Computed values

Formula & Symmetry & Method & Remark & Result \\
\hline
V$_3$Se$_2$ & I4/mmm & rev-vdW-DF2 & doubtful: it relaxed to a cell whose proportions differ from the given one's by over 8% & unit cell volume 163.6 Å³; number of atoms in the cell 10 \\
fcc elemental antimony & Fm$\bar{3}$m & PBE & - & unit-cell volume 109.7 Å³; number of atoms in the cell 4; volume per atom 27.42 Å³ \\
LiCu$_2$S$_2$ & I4/mmm & r2SCAN & - & unit cell volume 165.1 Å³; number of atoms in the cell 10 \\
Ba2YTaO6 & I4/m & SCAN+rVV10 & - & conventional cell volume 298.6 Å³; number of formula units Z 2 \\
MoCu2 & Fd-3m & MS2 & - & conventional cell volume (24 atoms) 300.4 Å³; volume per atom 12.52 Å³ \\
ZnTaN$_2$ & I4$_1$/amd & TM & - & conventional cell volume (Z = 4) 165.0 Å³ \\
GaSF & P3m1 & rVV10 & - & unit cell volume 58.97 Å³; number of formula units Z 1 \\
TaZr$_2$TiO$_8$ & C2/m & PBEsol & - & cell volume V (Z = 2) 287.3 Å³ \\
Al$_4$Sn$_2$TeS & I$\bar{4}$ & PBEsol & - & unit cell volume (16 atoms) 434.6 Å³ \\
CuAl & R$\bar{3}$m & AM05 & - & cell volume (hexagonal axes, 6 atoms) 79.77 Å³; volume per atom 13.29 Å³ \\
YScCu$_2$Zn & P4$_2$/mnm & r2SCAN & - & volume of the unit cell (Z = 4) 367.8 Å³ \\
IrPd$_2$Sb$_3$ & Pnma & r2SCAN & - & cell volume V (Z = 4) 486.7 Å³ \\
Ca$_6$Zr$_7$Tc(BO$_3$)$_{14}$ & R$\bar{3}$ & r2SCAN & - & volume of the conventional unit cell (hexagonal axes) 2348 Å³; number of formula units Z 3; volume per atom 11.18 Å³ \\
CsHgBrI$_2$ & P2$_1$/m & PBEsol & - & volume of the conventional unit cell 445.2 Å³; number of formula units Z 2 \\
TiZn & P4/mmm & PBEsol & - & volume of the unit cell (Z = 1) 29.67 Å³; volume per atom 14.84 Å³ \\
ThCu$_2$Sn$_2$ & P4/nmm & r2SCAN & - & unit-cell volume (Z = 2) 207.8 Å³ \\
Sr$_3$CdPtO$_6$ & R$\bar{3}$c & PBEsol & - & cell volume (hexagonal axes, Z = 6) 922.6 Å³ \\
chalcopyrite Ga$_2$PAs & I$\bar{4}$2d & PBEsol & - & conventional cell volume (16 atoms) 341.0 Å³ \\
Sb$_8$Se$_3$S$_9$ & P$\bar{1}$ & HSE06+D3 & - & volume of the unit cell 943.2 Å³; number of formula units Z 2; volume per atom 23.58 Å³ \\
magnesium indium selenide & Fd$\bar{3}$m & r²SCAN+rVV10 & - & volume of the conventional unit cell 1438 Å³; number of atoms in the cell 56; volume per atom 25.68 Å³ \\
NaBi$_4$Mg$_2$O$_4$F$_9$ & Cc & HSE06 & - & unit-cell volume 1073 Å³; number of atoms in the cell 80; volume per atom 13.41 Å³ \\
Y$_4$Fe$_9$Ge$_5$ & R3m & PBE & - & cell volume (hexagonal axes, 54 atoms) 842.9 Å³; volume per atom 15.61 Å³ \\
LiVN2 & R-3m & r2SCAN & - & unit-cell volume (hexagonal axes) 104.6 Å³; number of atoms in the cell 12 \\
In$_2$GaAl$_3$Sb$_6$ & Cm & r2SCAN & - & conventional cell volume (Z = 2) 748.9 Å³ \\